{"compound": "amorphous Fe61Co27B12 (at.%)", "method": "r2SCAN", "remark": "a learned potential made the glass", "material density [g/cm3]": 7.77}